First-principles data

[r2SCAN+rVV10] monoclinic ordered Y3SbTe1.5S0.5 in #12 (remark: metallic, and in good metals electrons carry most of the heat): B/G = 1.71, speed of sound (longitudinal) = 4.52 km/s, vt = 2.59 km/s, Debye velocity = 2.88 km/s, Debye characteristic temperature = 282 K, minimum lattice thermal conductivity = 0.59 W/mK
[r²SCAN] tetragonal Ag2LaCa in #123: number of electrons in occupied 5d states per La atom = 2.5, occupied La 5d band center relative to the Fermi level = -1.68 eV, number of electrons in occupied 4f states per La atom = 0.1, occupied La 4f band center relative to the Fermi level = -1.60 eV, number of electrons in occupied 4d states per Ag atom = 9.8, occupied Ag 4d band center relative to the Fermi level = -5.02 eV
[r²SCAN] rhombohedral NiF3 in R-3c: mean atomic volume = 11 Å^3/atom
[r2SCAN shifted to the HSE06 gap] monoclinic Sn2MgNa2S6 in #12: RI (λ = 589 nm, ⊥ ab plane) = 2.32, nb(589 nm) = 2.50, index of refraction for a-polarized light (589 nm) = 2.51
[mBEEF] rhombohedral SnNi5 in #155: electronic DOS in a window of about ±0.2 eV centered on the Fermi energy = 1.278 states/eV per atom
[r2SCAN+U] triclinic Co2HTeO6 in #1: shortest H–O bond length = 0.98 Å, shortest Co–O bond length = 1.88 Å, shortest Te–O bond length = 1.89 Å
[PET-MAD-S 1.6 (machine-learned potential)] monoclinic Al2In2N3As in #6, -3% biaxial strain parallel to (001): mean atomic volume = 15 Å^3/atom
[r²SCAN] monoclinic Lu(CH3ON)2(HCO2)3 in #5: highest polar LO phonon frequency = 3555 1/cm